r2SCAN+rVV10 gives Cm InGa3N4 (010) [wurtzite (11-20)] with an I4/mcm Mo2B (001) overlayer (remark: this method failed a lab check: work of separation) a work of separation of 3.61 J/m². r2SCAN predicts that Ag2SbAsSe4 (#74) has a permittivity at 633 nm (ε1) of 26 and a permittivity at 633 nm (ε2) of 46. r2SCAN predicts that SnIr5Mg2Si2 (#127) has a field gradient Vzz (Si) of -2.87 ×10²¹ V/m² and a field gradient's asymmetry (Si) of 0.40. r2SCAN+rVV10 gives a (10-11) slab of disodium tin hexahydroxide (Na2Sn(OH)6) (#148) (terminated by OH over Na, from the bulk band edges) a surface electron affinity of 1.4 eV. r2SCAN gives Mg3SnC4O12 (#155) a volume of 10 Å³/atom. r2SCAN gives TcUC2 (#62) a states at Fermi level with spin-orbit coupling of 0.55 per eV per atom. r2SCAN predicts that a (331) slab of InRhNiMn (#216) has a surface energy of 1.7 J/m2. r2SCAN gives TiIrCuSn (F-43m) an electrons per atom (filled shells, Sn 5s) of 1.3, a band centre from the valence band top (filled shells, Sn 5s) of -8.98 eV, an electrons per atom (filled shells, Sn 5p) of 3.2 and a band centre from the valence band top (filled shells, Sn 5p) of -4.26 eV. r2SCAN+DMFT at 600 K with a fixed double counting, paramagnetic gives V2Mn3Ge (Immm) (double counting: fixed, bands: r2scan, kelvin: 600) a paramagnet's gap by DMFT of 0.0 eV, a paramagnet's largest lasting local moment along one axis by DMFT of 0.50 μB and a largest instantaneous local moment along one axis by DMFT of 2.01 μB. r2SCAN predicts that Cd2PbS3 (#44) (uniaxial [001] strain of +4.5%, laterally clamped) has a lowest optical phonon at the zone centre (negative if imaginary) of 34.30 cm⁻¹, a mean electronic relative permittivity of 5.786 and a long-wavelength refractive index (mean over directions) of 2.405. vdW-DF-C09 gives Ba3SiSe (#74) a volume of 42 Å³/atom. HSE06 predicts that Rb3Sn2Br4Cl3 (Imm2) has a computed band gap of 2.2 eV. PBEsol gives C15 Os2Pr an energy of formation of 0.0 eV/atom. r2SCAN+U+rVV10 predicts that Sn2CrF6 (#2) has an electrons per atom (filled shells, F 2p) of 5.6 and a band centre from the valence band top (filled shells, F 2p) of -4.72 eV. r2SCAN predicts that AlIrVHf (#216) has an effective density of valence states at 300 K of 1.1e+19 per cm³, a distance to the next valence band of its spin of 0.00 eV and a distance to the valence top of the other spin of 0.58 eV. CHGNet 0.3.0 (machine-learned potential) gives CrB-type tantalum monoboride (under uniaxial strain of -0.75% in the [001] direction) a lowest optical phonon at the zone centre (negative if imaginary) of 91.49 cm⁻¹. r2SCAN+U shifted to the HSE06 gap gives CrWO4 (Cmmm) a computed onset above band gap of 1.57 eV, an onset of direct absorption at 10 per μm of 3.17 eV, a direct absorption at 589 nm of 0.80 per μm and an efficiency of an ideal solar cell 0.5 μm thick by direct absorption of 3.6 %. HISS gives a sheet of CrSCl (two layers, turned 180°, Cl over Cr) a largest spin moment on one atom of 3.025 μB. HSE06 gives L12 AgPt3 (+2.4% equibiaxial strain in (001)) a lowest optical phonon at the zone centre (negative if imaginary) of 106.6 cm⁻¹. r2SCAN gives BeCs2O2 (#12) a mean Bader basin volume (Cs) of 36.1 Å³, a mean Bader basin volume (Be) of 1.7 Å³ and a mean Bader basin volume (O) of 20.4 Å³. r2SCAN+rVV10 predicts that Rb3PrAc2Se6 (C2/m) (remark: 4f levels left out) has an energy above hull of 4 meV/atom and a density of 5.26 g/cm³. MACE-MPA-0+D3(BJ) (machine-learned potential) gives Y2AsPO6 (#160) a shear modulus (Hill average) of 18.66 GPa, a Young's modulus (Hill average) of 51.83 GPa, an elastic constant C11 of 132.9 GPa, an elastic constant C12 of 94.93 GPa, an elastic constant C13 of 56.58 GPa and an elastic constant C33 of 75.31 GPa. SevenNet-0 (machine-learned potential) predicts that Mo2W2Ir2PtAg (Pm) (2 + 2 superlattice) has a shear modulus (Hill average) of 52.20 GPa, a Young's modulus (Hill average) of 148.2 GPa, a Poisson's ratio (Hill average) of 0.420, a longitudinal speed of sound in a polycrystal of 4.756 km/s, a transverse speed of sound in a polycrystal of 1.770 km/s and an elastic Debye temperature of 239.7 K. r2SCAN predicts that Al8HfY3 (#160) has a states at the Fermi level per eV per atom of its element (Y 4d) of 0.64, a states at the Fermi level per eV per atom of its element (Hf 5d) of 0.80 and a states at the Fermi level per eV per atom of its element (Al 3p) of 0.15. N12 predicts that Hg4SSe2Te (I-42m) has a volume of 30 Å³/atom. r2SCAN gives BaAs2O6 (#193) a bulk over shear modulus of 2.10, a longitudinal sound speed of 6.10 km/s, a transverse sound speed of 3.29 km/s, a mean sound speed of 3.68 km/s, a Debye temperature of 459 K and a minimum lattice thermal conductivity of 1.2 W/(m K). r2SCAN gives In12PdLa3 (#123) a permittivity at 633 nm (ε1) of -18 and a permittivity at 633 nm (ε2) of 23. SevenNet-0 (machine-learned potential) predicts that MnW4 (#87) has an elastic constant C44 of 50.11 GPa, a Poisson's ratio (Hill average) of 0.430, a longitudinal speed of sound in a polycrystal of 4.544 km/s, a transverse speed of sound in a polycrystal of 1.589 km/s and an elastic Debye temperature of 216.4 K. r2SCAN+SOC gives Hg3MgS2Te2 (#160) (remark: doubtful: it includes the strain energy of another functional's geometry) an energy of formation of -0.5 eV/atom. r2SCAN gives Be16NiSi16As32 (#1) a volume of 19 Å³/atom. HSE06 + spin-orbit coupling gives half-Heusler TiPdSn (F-43m) a undoped Seebeck coefficient with scattering by density of states (600 K) of -360 μV/K and a undoped Seebeck coefficient with scattering by density of states (900 K) of -227 μV/K. r2SCAN gives Sr2CoPdN (P4/mmm) an electrons per atom (filled shells, Co 3d) of 7.7, a band centre from the Fermi level (filled shells, Co 3d) of -2.25 eV, an electrons per atom (filled shells, Pd 4d) of 9.7, a band centre from the Fermi level (filled shells, Pd 4d) of -2.28 eV, an electrons per atom (filled shells, N 2p) of 4.5 and a band centre from the Fermi level (filled shells, N 2p) of -3.97 eV.